Calculations on CaCu2Ge2 (I4/mmm) with DFT (r2SCAN) yield a Tc with μ* = 0.10 of 0.00 K and a Tc with μ* = 0.16 of 0.00 K.

Calculations on CaGaSn (P6_3/mmc) with DFT (r2SCAN) yield a Tc with μ* = 0.10 of 0.00 K and a Tc with μ* = 0.16 of 0.00 K.

Calculations on ZrPtGa (P-62c) with PBEsol with spin–orbit coupling yield a Tc with μ* = 0.10 of 0.29 K and a Tc with μ* = 0.16 of 0.00 K.

Calculations on iridium monoboride (Cmcm) with DFT (r2SCAN) yield a Tc with μ* = 0.10 of 0.00 K and a Tc with μ* = 0.16 of 0.00 K.

With DFT (r2SCAN), we obtain for orthorhombic NiGe (Pnma) a Tc with μ* = 0.10 of 0.00 K and a Tc with μ* = 0.16 of 0.00 K.

With PBEsol with spin–orbit coupling, we obtain for Hf3AlN (Cmcm) a Tc with μ* = 0.10 of 0.35 K and a Tc with μ* = 0.16 of 0.00 K.

Calculations on ZrPd2Pt5 (I4/mmm) with DFT (r2SCAN) yield a Tc with μ* = 0.10 of 0.23 K and a Tc with μ* = 0.16 of 0.00 K.

Calculations on Sc5Sb4Te (I4/m) with DFT (r2SCAN) yield a Tc with μ* = 0.10 of 0.00 K and a Tc with μ* = 0.16 of 0.00 K.

With DFT (r2SCAN), we obtain for YAg2In (Fm-3m) a Tc with μ* = 0.10 of 0.29 K and a Tc with μ* = 0.16 of 0.00 K.

Calculations on YPt2B (P6_222) with DFT (r2SCAN) yield a Tc with μ* = 0.10 of 0.00 K and a Tc with μ* = 0.16 of 0.00 K.

With DFT (r2SCAN), we obtain for Lu4Ir7Ge6 (Im-3m) a Tc with μ* = 0.10 of 0.00 K and a Tc with μ* = 0.16 of 0.00 K.

With DFT (r2SCAN), we obtain for L21 Ni2ZrAl a Tc with μ* = 0.10 of 7.6 K and a Tc with μ* = 0.16 of 5.2 K.

With DFT (r2SCAN), we obtain for La3NiPt2In3 (P-62m) a Tc with μ* = 0.10 of 6.2 K and a Tc with μ* = 0.16 of 3.8 K.

With DFT (r2SCAN), we obtain for LaPt5 (P6/mmm) a Tc with μ* = 0.10 of 0.80 K and a Tc with μ* = 0.16 of 0.17 K.

Calculations on VB3 (C2/m) with DFT (r2SCAN) yield a Tc with μ* = 0.10 of 0.00 K and a Tc with μ* = 0.16 of 0.00 K.

Calculations on Zr3NiO (Cmcm) with DFT (r2SCAN) yield a Tc with μ* = 0.10 of 4.1 K and a Tc with μ* = 0.16 of 1.9 K.